Computed values

r2SCAN run on ZnInGaTe4 [I-4, No. 82] finished: unit cell volume = 454.0 Å³, number of formula units Z = 2